Computed values

1. La6HfO12 (space group R-3): r²SCAN unit-cell volume (hexagonal axes, Z = 3) 929.1 Å³, volume per atom 16.30 Å³
2. hexagonal magnesium diboride: PBEsol cell volume V 28.41 Å³, number of formula units Z 1
3. Co2Pd (space group P-3m1): PET-OMat-S (machine-learned potential) unit-cell volume (3 atoms) 37.68 Å³
4. LaZn2GeP (space group Cmcm): MACE-MPA-0 (machine-learned potential) unit cell volume 415.9 Å³, number of atoms in the cell 20
5. wurtzite gallium monoarsenide (space group P6_3mc): LDA volume of the conventional unit cell 89.82 Å³, number of atoms in the cell 4
6. B3N2As (space group I-4m2): PET-OMat-S+D3(BJ) (machine-learned potential) volume of the unit cell (Z = 2) 96.67 Å³
7. In3AlN4 (space group R3m): HSE06 unit cell volume (hexagonal axes, 24 atoms) 340.0 Å³
8. HfTiS4 (space group P2/m): PET-MAD-S 1.6+D3(BJ) (machine-learned potential) cell volume V 123.8 Å³, number of formula units Z 1
9. In2BiO2 (space group Fmmm): OFR2 cell volume V 375.2 Å³, number of atoms in the cell 20
10. Ge2S3 (space group C2/m): optB86b-vdW unit cell volume 194.9 Å³, number of atoms in the cell 10
11. Ga4O2(C3N6)(CN2) (space group Cc): r2SCAN+rVV10 unit cell volume 812.9 Å³, number of formula units Z 4
12. HfTiTa2Se2Te6 (space group P1): rVV10 unit-cell volume 331.8 Å³, number of formula units Z 1
13. NbOCl3·H2O (space group P21): r²SCAN unit-cell volume 317.0 Å³, number of atoms in the cell 16, volume per atom 19.81 Å³
14. CoInSb (space group F-43m): HSE06 conventional cell volume (12 atoms) 227.8 Å³
15. BaCu2Ge (space group Pmmn): r²SCAN cell volume 174.2 Å³, number of atoms in the cell 8
16. Pt3Sb2 (space group Ibam): PET-OMAD-S (machine-learned potential) volume of the unit cell (20 atoms) 378.1 Å³
17. Ti2FeIr (space group Fm-3m): SevenNet-0 (machine-learned potential) cell volume (Z = 4) 227.3 Å³
18. PtSeTe (space group P3m1): MACE-MPA-0 (machine-learned potential) unit cell volume (Z = 1) 71.64 Å³, volume per atom 23.88 Å³
19. PdPb4 (space group Ccce): PBEsol volume of the conventional unit cell 535.8 Å³, number of atoms in the cell 20, volume per atom 26.79 Å³
20. CsRb (space group P4/mmm): LDA unit-cell volume 179.4 Å³, number of formula units Z 1
21. LuCoC2 (space group Amm2): PBE0 volume of the conventional unit cell 90.32 Å³, number of atoms in the cell 8, volume per atom 11.29 Å³
22. BiScO3 (bismuth scandium oxide) (space group R3c): SevenNet-0 (machine-learned potential) unit cell volume (hexagonal axes, Z = 6) 422.0 Å³, volume per atom 14.07 Å³
23. Cu3AgGa4O8 (space group R-3m): PBE0+SOC cell volume V (hexagonal axes) 539.5 Å³, number of atoms in the cell 48
24. MgPbSnTe3 (space group P3m1): LDA unit cell volume (Z = 1) 175.2 Å³
25. Mg4Zn2GeO8 (space group I4/mmm): PBEsol unit cell volume (30 atoms) 300.6 Å³
26. Cs3KAu4 (space group Pm-3m): HSE06 unit cell volume 395.1 Å³, number of formula units Z 1
27. NaGaCr2O4 (space group I-42m): r2SCAN+U unit-cell volume (16 atoms) 182.4 Å³
28. RbLiMnO2 (space group Amm2): r²SCAN cell volume 150.8 Å³, number of formula units Z 2, volume per atom 15.08 Å³
29. Zn3SSeTe (space group Imm2): PBEsol cell volume 275.1 Å³, number of atoms in the cell 12, volume per atom 22.93 Å³
30. Ba2InSbSe5 (space group Cmc2_1): PBEsol unit-cell volume 1052 Å³, number of formula units Z 4
31. ScCu2AlO4 (space group P-3m1): PBE cell volume V 93.55 Å³, number of atoms in the cell 8
32. TbN (space group Fm-3m): vdW-DF2 cell volume V 127.8 Å³, number of atoms in the cell 8